DFT results

Q: What does r2SCAN+rVV10 give for zirconium silicate (100) in I41/amd, no. 141?
A: The surface semilocal electron affinity is 2.92 eV and the surface semilocal ionisation energy is 8.19 eV.

Task: estimate the r2SCAN+rVV10 result for the (111) surface of NaSr2IO6 in P21/c (remark: a learned potential puts a cut that couldn't be used 0.13 J/m² lower).
Answer: surface semilocal electron affinity 3.00 eV and surface semilocal ionisation energy 6.71 eV

Q: What does r2SCAN+rVV10 give for the (100) surface of ZnTiN2 in Pna21?
A: The surface semilocal electron affinity is 2.15 eV and the surface semilocal ionisation energy is 4.83 eV.

Q: What does r2SCAN give for Li6TeS2 (0001) in P3112, no. 151?
A: The surface semilocal electron affinity is 1.44 eV and the surface semilocal ionisation energy is 4.56 eV.